Computed values

Within DFT-r2SCAN, TiTa2Nb (space group No. 225) is found to have a magnetisation of 0.20 T and a spin polarisation at Fermi level of 0.0 %. Rb2HgNpBr6 (space group No. 146) was studied in r²SCAN+U, where its magnetisation equals 0.077 T.